Q: What does r2SCAN give for AlAsO4 (I-4)?
A: The highest phonon frequency is 1036 cm-1, the highest longitudinal phonon frequency at gamma is 1036 cm-1, the mean phonon frequency is 467 cm-1, the Debye temperature of the mean phonon frequency is 895 K, the widest phonon gap is 263 cm-1 and the zero point energy is 86.8 meV/atom.